First-principles data

According to DFT (PBEsol), MgPbSeTe in P2/m, #10 has a volume of 27.1 Å³ per atom. At the r2SCAN meta-GGA level, the (11-20) surface plane of PbCs2F6 in P-3m1, #164 (d_slab = 6.4 Å) shows a surface electron affinity of 3.74 eV. According to r2SCAN meta-GGA, MnRh3Ge2 in P63/mmc has a resistivity times mean free path along worst axis of 28.6 ×10⁻¹⁶ Ω m². At the BEEF-vdW level, the (110) surface of HfPd5In4 in P4/mmm (9.4 Å film) (remark: doubtful) shows a density of states within about 0.2 eV of the Fermi level of 0.433 states/eV per atom. According to PBE0, the Sr-Ta pair (Sr_Zr–Ta_Zr) in monoclinic ZrO2 in P21/c, #14 (remark: the host may rearrange around Sr_Zr–Ta_Zr(+1); the host may rearrange around Sr_Zr(0)) has a binding energy (positive if they attract) (Sr_Zr(0) + Ta_Zr(+1) → Sr_Zr–Ta_Zr(+1)) of 0.08 eV. According to HSE06 with spin–orbit coupling, holes in In2ZnTeSe3 in P1, #1 has a highest power factor over relaxation time (with a coefficient of at least 100 microvolt per K, 300 K) of 4.4 ×10¹⁰ W/(m K² s) and a highest power factor over relaxation time (with a coefficient of at least 100 microvolt per K, 600 K) of 17 ×10¹⁰ W/(m K² s). According to r2SCAN meta-GGA, LaCrS3 in Pnma has a mean field temperature of 144 K, a Curie Weiss temperature of 34 K, a magnon bandwidth of 40 meV and a fastest magnon speed of 7.5 km/s. At the r2SCAN+U+rVV10 level, VCr2I6 in C2/m, #12 shows a net magnetic moment of 1.22 μB per atom. According to r2SCAN meta-GGA, the Mg-F pair (Mg_Si–F_i) in 4H-SiC in P63mc, #186 has a transition level above valence band (+1/0) of 0.21 eV, a transition level above valence band (0/-1) of 0.81 eV and a transition level above valence band (-1/-3) of 1.84 eV. According to r2SCAN meta-GGA, Al4Sr5 in C2/m, #12 has an absorption of a small sphere in water (400 to 700 nm) of 28 μm²/μm³ and an absorption of a small sphere in water (700 to 1350 nm) of 7.2 μm²/μm³. At the r2SCAN+rVV10 level, BaGa2SiSe6 in P1 (at 300 K) shows a lattice thermal conductivity of 0.90 W/(m K), an isotopically pure lattice thermal conductivity of 0.93 W/(m K), a lattice thermal conductivity in 100 nm grains of 0.73 W/(m K), a lattice thermal diffusivity of 0.61 mm²/s, an isochoric heat capacity of 1.47 MJ/(m³ K) and a heat capacity weighted anharmonic linewidth percent of frequency of 2.0. According to r2SCAN meta-GGA, Ca2Pt3ZnSi4 in P-4m2 has a width of hyperbolic range of 0.00 eV and a mean interband ε2 from 800 to 2500 nm of 30. At the r2SCAN meta-GGA level, interstitial Li (Li_i) in a-Ge0.3333O0.6667 (average over sites, Fermi level at the valence band maximum, chemical potential of Li set to bcc metal) (remark: the same calculation in HSE06 failed its lab check; a learned potential made the glass) shows a formation energy (charge +1) of -5.17 eV and a formation energy (charge 0) of -1.26 eV. At the r2SCAN meta-GGA level, SnCu2Ca in R-3m, #166 (in the CaPd2Sn lattice) (remark: without LO-TO splitting) shows a highest zone-center phonon frequency of 215 cm⁻¹. At the r2SCAN meta-GGA level, In2ZnO4 in P4122, #91 shows a shear modulus of 50 GPa and a Young's modulus of 136 GPa. At the r2SCAN meta-GGA level, Sn2Sc6CN in P4/mmm, #123 shows a field gradient Vzz (Sn) of -0.09 ×10²¹ V/m², a field gradient's asymmetry (Sn) of 0.00, a field gradient Vzz (C) of 0.01 ×10²¹ V/m², a field gradient Vzz (N) of -0.17 ×10²¹ V/m², a field gradient's asymmetry (N) of 0.00 and a quadrupole coupling size (N) of 0.082 MHz. According to r2SCAN meta-GGA, FeMnB2 in P21/m, #11 has a log moment slope with log volume of 1.51 and a hydrostatic bulk modulus of 229 GPa. At the r2SCAN+rVV10 with HSE06 band edges level, Se substituting for I (Se_I) in HfI4 in C2/c, #15 (Wyckoff site 8f, x = 0.06, y = 0.12, z = 0.62) shows a zero phonon line (electron capture at charge 0) of 2.04 eV, a relaxation energy (electron capture at charge 0) of 0.72 eV, a mean phonon energy (electron capture at charge 0) of 16 meV, a lower bound on the Huang Rhys factor (electron capture at charge 0) of 44.7, a classical barrier to nonradiative capture (electron capture at charge 0) of 0.61 eV and an emission peak if radiative (electron capture at charge 0) of 1.32 eV. According to DFT (PBEsol), Sn2Si3 in R-3m, #166 has a lowest optical phonon at the zone centre (negative if imaginary) of 40.78 cm⁻¹, a mean lattice thermal conductivity at 300 K of 29.08 W/(m K), a lattice thermal conductivity across the c axis at 300 K of 32.91 W/(m K), a lattice thermal conductivity along the c axis at 300 K of 21.41 W/(m K) and a mean lattice thermal conductivity at 300 K with a single isotope of each element of 32.19 W/(m K). According to r2SCAN+rVV10, SrO-terminated SrTiO3(001) with a Cu(111) overlayer (remark: this method failed a lab check: a work of adhesion's change between two substrates) has a work of separation of 0.89 J/m², a work of adhesion (at most twice the metal's surface energy) of 0.89 J/m² and a contact angle of 121 degrees. At the r2SCAN meta-GGA level, AlSb(001) with a CoGa3 overlayer shows an interface energy of 0.83 J/m². According to HSE06 hybrid DFT, NaMo2P3O12 in C2, #5 has a computed least direct gap of 1.91 eV. According to r2SCAN meta-GGA, WCaBa2O6 in C2/m, #12 (absolute temperature 300 K) has a frequency below which heat is carried (50%) of 113 cm-1 and a frequency below which heat is carried (90%) of 372 cm-1. At the HSE06 hybrid DFT level, Bi2PrO4Br in P4/mmm, #123 (remark: 4f levels left out) shows a computed band gap of 2.04 eV.